{"formula": "cubic perovskite RbCaF3(100) covered by body-centered cubic Na(100), lattice match 3", "xc": "r²SCAN+rVV10", "shortest distance across [Å]": 2.35, "interface dipole [eV]": 2.02}
{"formula": "PdGeS3", "sg": "C2/m", "case": "conduction electrons", "xc": "HSE06 + spin-orbit coupling", "Seebeck coefficient at 300 K (doping 1e+18 per cm³) [μV/K]": -497, "Seebeck coefficient at 300 K (doping 1e+19 per cm³) [μV/K]": -302, "Seebeck coefficient at 300 K (doping 1e+20 per cm³) [μV/K]": -132, "Seebeck coefficient at 300 K (doping 1e+21 per cm³) [μV/K]": -49}
{"formula": "Ba3AlN3 (11-20) surface", "sg": "P6_3/m", "case": "8.0 Å film", "xc": "PBEsol", "surface energy [J/m²]": 0.87}
{"formula": "Zn3Al", "sg": "Cmmm", "xc": "r²SCAN", "volume [Å³ per atom]": 14.9}